[MACE-MPA-0 (machine-learned potential)] La4Zr3O12 in R-3: unit cell volume (hexagonal axes) = 804.1 Å³, number of formula units Z = 3, volume per atom = 14.11 Å³
[DFT (r2SCAN)] Er1 Mn2 Si2 in I4/mmm: unit cell volume (Z = 2) = 154.9 Å³, volume per atom = 15.49 Å³
[DFT (r2SCAN)] Ba1 Pd1 Sn1 in P6₃/mmc: unit cell volume (6 atoms) = 184.8 Å³, volume per atom = 30.80 Å³
[r2SCAN+rVV10] Mo₂O₆·H₂O in Cmc2₁: unit cell volume = 522.3 Å³, number of atoms in the cell = 44
[hybrid DFT (HSE06)] Cs1 Pd1 S2 Tl1 in Cm: unit cell volume = 284.5 Å³, number of formula units Z = 2, volume per atom = 28.45 Å³
[DFT (r2SCAN)] Fe6 Ge3 Y2 in P6̄2m: unit cell volume = 177.8 Å³, number of formula units Z = 1
[r2SCANh] FeB-type LaSi in Pnma: unit cell volume (8 atoms) = 206.6 Å³
[PBE+D3(BJ)] Cd1 O6 Zn5 in Amm2: unit cell volume = 344.6 Å³, number of formula units Z = 2, volume per atom = 14.36 Å³
[MACE-MPA-0 (machine-learned potential)] O4 Sr1 Y1 in Cm: unit cell volume = 183.9 Å³, number of formula units Z = 2
[DFT-PBEsol] CaC₂-I in I4/mmm: unit cell volume (6 atoms) = 92.35 Å³
[DFT (LDA)] Ba2 Hf1 O6 Pt1 in Fm3̄m: unit cell volume = 521.7 Å³, number of atoms in the cell = 40
[DFT (r2SCAN)] Cd1 Li4 N2 in C2/m: unit cell volume = 153.4 Å³, number of atoms in the cell = 14
[GFN1-xTB (tight binding)] Al1 B3 N3 P1 in Pmm2: unit cell volume = 93.85 Å³, number of atoms in the cell = 8
[r2SCAN+U] Cr1 Cu1 Fe1 O3 in P2₁/m: unit cell volume = 262.1 Å³, number of atoms in the cell = 24
[DFT-PBEsol] ZnPd5Al4 in P4/mmm: unit cell volume = 140.1 Å³, number of atoms in the cell = 10
[DFT (r2SCAN)] Rh4CuAl3 in R-3m: unit cell volume (hexagonal axes) = 313.5 Å³, number of atoms in the cell = 24
[PET-OMat-S (machine-learned potential)] Sc3FeSn in Pm-3m: unit cell volume = 110.1 Å³, number of atoms in the cell = 5
[DFT-PBEsol] Be4 Ni3 in R3̄: unit cell volume (hexagonal axes) = 359.5 Å³, number of formula units Z = 6
[rVV10] CoC4N2H8O4 in C2/m: unit cell volume = 329.6 Å³, number of atoms in the cell = 38, volume per atom = 8.674 Å³
[DFT (LDA)] Li in Fm3̄m: unit cell volume (4 atoms) = 76.46 Å³
[DFT (r2SCAN)] Li1 Pd2 Sb1 in Fm3̄m: unit cell volume = 252.8 Å³, number of atoms in the cell = 16
[DFT (r2SCAN)] Au1 Cs1 Se2 Te1 in C2/c: unit cell volume = 707.6 Å³, number of atoms in the cell = 20, volume per atom = 35.38 Å³
[DFT (LDA)] WO3 in Cmcm: unit cell volume = 215.8 Å³, number of atoms in the cell = 16
[DFT (r2SCAN)] Bi1 In4 P2 Sb1 in P4̄m2: unit cell volume (Z = 1) = 247.6 Å³, volume per atom = 30.95 Å³
[DFT-PBEsol] Cl2 F1 Na3 in I4/mmm: unit cell volume = 230.4 Å³, number of atoms in the cell = 12
[r2SCAN+D3(BJ)] ordered Ba₀.₅Ca₀.₅O in P6̄m2: unit cell volume = 68.15 Å³, number of atoms in the cell = 4, volume per atom = 17.04 Å³
[r2SCAN+rVV10] As1 S1 Sc1 in P4/nmm: unit cell volume (6 atoms) = 108.1 Å³
[r2SCAN+rVV10] Hf2 Ni1 Te4 in Pm: unit cell volume (7 atoms) = 195.7 Å³
[BEEF-vdW] NaO in P-62m: unit cell volume = 155.6 Å³, number of atoms in the cell = 12
[DFT (r2SCAN)] MgTe in F-43m: unit cell volume = 270.3 Å³, number of atoms in the cell = 8
[DFT (r2SCAN)] As1 Ba1 Pt3 in Cmcm: unit cell volume = 407.8 Å³, number of formula units Z = 4
[DFT-PBEsol] Cd3 Se1 Te2 in Cm: unit cell volume (Z = 4) = 770.6 Å³, volume per atom = 32.11 Å³